Pd2MgLaGe2 (P-3m1) / r2SCAN meta-GGA / ε_2^inter(0.5 eV): 54 / ε_2^inter(0.75 eV): 33 / ε_2^inter(1 eV): 17 / ε_2^inter(1.25 eV): 15 / ε_2^inter(1.5 eV): 14 / ε_2^inter(2 eV): 6.6
PdSc (Cmcm) / r2SCAN meta-GGA / ε_2^inter(3 eV): 8.6 / ε_2^inter(5 eV): 12